Computed values

Formula	Symmetry	Case	experiment	Method	Néel temperature by linear response [K]
Li₄MnGaAs₃	Pmmn, no. 59	transition: Néel	-	r²SCAN linear response, Monte Carlo	291
Mn2Fe2Ge	I4/mmm	transition: Néel	-	PBE linear response, Monte Carlo	843
CuMg2O2Cl2	I4/mmm	-	-	r²SCAN linear response, Monte Carlo	285
VHO	P4/mmm, no. 123	-	-	r²SCAN linear response, Monte Carlo	1008
NaNiF3	Pm-3m	-	NaNiF3 (orthorhombic distorted perovskite, Pnma): Néel temperature 156 K	r²SCAN linear response, Monte Carlo	334
Ca₃Fe₂O₅Br₂	I4mm, no. 107	-	-	r²SCAN linear response, Monte Carlo	484
cubic perovskite RbMnCl₃	-	transition: Néel	Néel temperature 112.5 K (cubic, high-pressure phase)	r²SCAN linear response, Monte Carlo	144
BaFe₂O₄	P2₁, no. 4	-	BaFe2O4 (Cmc21): Néel temperature 900 K	r²SCAN linear response, Monte Carlo	983
LiFeSe₂	I4̄2d, no. 122	transition: Néel	-	r²SCAN linear response, Monte Carlo	850